Calculated properties

crystal	space group	experimental value	functional	remark	result
zinc-blende BeS	F-43m	-	DFT-r2SCAN	-	κph,a (300 K, r2SCAN BTE) 149.93 W/(m·K); κph(300 K) parallel to b from the Peierls–Boltzmann equation at the r²SCAN level 149.93 W/(m·K); c-axis κ_lat at 300 K from first-principles Boltzmann transport (r²SCAN) 149.93 W/(m·K); mean free path above which phonons carry half of the heat at 300 K (Boltzmann transport, r²SCAN) 153.5 nm; κL (avg., isotopically pure, 300 K, r2SCAN-BTE) 162.57 W/(m·K); 4-phonon to total scattering rate ratio for heat-carrying modes (phonon BTE, r2SCAN, 300 K) 5.1 %
ScPtBi	No. 216	-	DFT-r2SCAN	without scattering by electrons	κph,a (300 K, r2SCAN BTE) 12.04 W/(m·K); κph(300 K) parallel to b from the Peierls–Boltzmann equation at the r²SCAN level 12.04 W/(m·K); c-axis κ_lat at 300 K from first-principles Boltzmann transport (r²SCAN) 12.04 W/(m·K); κL (avg., isotopically pure, 300 K, r2SCAN-BTE) 12.08 W/(m·K); lattice thermal conductivity along the most conductive direction at 300 K (BTE, r2SCAN) 12.04 W/(m·K)
Mn2SnS4	No. 65	-	DFT-r2SCAN	without scattering by spins	κph,a (300 K, r2SCAN BTE) 2.16 W/(m·K); κph(300 K) parallel to b from the Peierls–Boltzmann equation at the r²SCAN level 2.19 W/(m·K); c-axis κ_lat at 300 K from first-principles Boltzmann transport (r²SCAN) 3.80 W/(m·K); κL (avg., isotopically pure, 300 K, r2SCAN-BTE) 2.73 W/(m·K); lattice thermal conductivity along the most conductive direction at 300 K (BTE, r2SCAN) 3.80 W/(m·K)
ordered RbGa0.5Al0.5Sn2	No. 4	-	DFT-r2SCAN	-	κph,a (300 K, r2SCAN BTE) 0.99 W/(m·K); κph(300 K) parallel to b from the Peierls–Boltzmann equation at the r²SCAN level 1.01 W/(m·K); c-axis κ_lat at 300 K from first-principles Boltzmann transport (r²SCAN) 0.70 W/(m·K); mean free path above which phonons carry half of the heat at 300 K (Boltzmann transport, r²SCAN) 24.6 nm; κL (avg., isotopically pure, 300 K, r2SCAN-BTE) 0.90 W/(m·K); 4-phonon to total scattering rate ratio for heat-carrying modes (phonon BTE, r2SCAN, 300 K) 10.0 %
CuNbO3	No. 12	-	DFT-r2SCAN	-	κph,a (300 K, r2SCAN BTE) 1.91 W/(m·K); κph(300 K) parallel to b from the Peierls–Boltzmann equation at the r²SCAN level 1.41 W/(m·K); c-axis κ_lat at 300 K from first-principles Boltzmann transport (r²SCAN) 1.90 W/(m·K); mean free path above which phonons carry half of the heat at 300 K (Boltzmann transport, r²SCAN) 13.6 nm; κL (avg., isotopically pure, 300 K, r2SCAN-BTE) 1.74 W/(m·K); 4-phonon to total scattering rate ratio for heat-carrying modes (phonon BTE, r2SCAN, 300 K) 19.0 %
Sr3AlO4F	No. 140	-	DFT-r2SCAN	-	κph,a (300 K, r2SCAN BTE) 1.94 W/(m·K); κph(300 K) parallel to b from the Peierls–Boltzmann equation at the r²SCAN level 1.94 W/(m·K); c-axis κ_lat at 300 K from first-principles Boltzmann transport (r²SCAN) 1.74 W/(m·K); mean free path above which phonons carry half of the heat at 300 K (Boltzmann transport, r²SCAN) 2.4 nm; κL (avg., isotopically pure, 300 K, r2SCAN-BTE) 1.87 W/(m·K); 4-phonon to total scattering rate ratio for heat-carrying modes (phonon BTE, r2SCAN, 300 K) 24.5 %
ZrW2O8	No. 15	ZrW2O8 (P213): thermal conductivity 0.8 W/(m K) (298 K)	DFT-r2SCAN	-	κph,a (300 K, r2SCAN BTE) 2.29 W/(m·K); κph(300 K) parallel to b from the Peierls–Boltzmann equation at the r²SCAN level 1.71 W/(m·K); c-axis κ_lat at 300 K from first-principles Boltzmann transport (r²SCAN) 2.38 W/(m·K); mean free path above which phonons carry half of the heat at 300 K (Boltzmann transport, r²SCAN) 4.3 nm; κL (avg., isotopically pure, 300 K, r2SCAN-BTE) 2.16 W/(m·K); 4-phonon to total scattering rate ratio for heat-carrying modes (phonon BTE, r2SCAN, 300 K) 15.6 %
AgZn3GaS5	No. 1	-	DFT-r2SCAN	-	κph,a (300 K, r2SCAN BTE) 5.35 W/(m·K); κph(300 K) parallel to b from the Peierls–Boltzmann equation at the r²SCAN level 3.98 W/(m·K); c-axis κ_lat at 300 K from first-principles Boltzmann transport (r²SCAN) 4.29 W/(m·K); mean free path above which phonons carry half of the heat at 300 K (Boltzmann transport, r²SCAN) 218.9 nm; κL (avg., isotopically pure, 300 K, r2SCAN-BTE) 4.61 W/(m·K); 4-phonon to total scattering rate ratio for heat-carrying modes (phonon BTE, r2SCAN, 300 K) 17.1 %